At the r2SCAN level, TmNiAl [P-62m] shows a mean interband ε2 from 800 to 2500 nm of 31.
According to r2SCAN, La2Ru2Si2C [C2/m] has an electrons per atom (filled shells, Si 3p) of 2.7, a band centre from the Fermi level (filled shells, Si 3p) of -2.96 eV, an electrons per atom (filled shells, C 2p) of 3.0 and a band centre from the Fermi level (filled shells, C 2p) of -4.09 eV.